DFT results

Compound & Space group & Method & Result \\
\hline
Pt$_{5}$Co$_{2}$Sn & I4/mmm & MACE-MPA-0 (machine-learned potential) & volume of the unit cell (16 atoms) 243.1 Å³ \\
monoclinic Ag$_{2}$O$_{5}$RuSc & P2$_{1}$/c, No. 14 & r2SCAN & volume of the conventional unit cell 467.3 Å³; number of atoms in the cell 36 \\
Sn$_{2}$Si$_{4}$C$_{5}$Ge & P3m1 & PBE & unit cell volume (12 atoms) 168.2 Å³ \\
CsVF3 & Pm-3m & PBEsol+D3(BJ)-ATM & volume of the conventional unit cell 73.57 Å³; number of atoms in the cell 5 \\
orthorhombic KCdF$_{3}$ & - & r2SCAN+rVV10 & cell volume (20 atoms) 318.2 Å³; volume per atom 15.91 Å³ \\
B1 ZnS & - & PBEsol & unit cell volume (Z = 4) 126.4 Å³ \\
MgSi2O5 & Cmcm & PET-MAD-S 1.6 (machine-learned potential) & volume of the unit cell 303.5 Å³; number of formula units Z 4 \\
NbNi$_{4}$Al & F$\bar{4}$3m & MS-PBEl & unit cell volume 291.5 Å³; number of atoms in the cell 24; volume per atom 12.14 Å³ \\